Computed values

| formula | symmetry | theory | remark | result |
|---|---|---|---|---|
| NbRh2Zn | Fmmm | PET-MAD-S 1.6 (machine-learned potential) | doubtful: it relaxed to a cell whose proportions differ from the given one's by over 8% | volume of the conventional unit cell 235.3 Å³; number of atoms in the cell 16 |
| MnRu2O6 | P63/mcm | r2SCAN+U | - | unit cell volume 207.2 Å³; number of formula units Z 2 |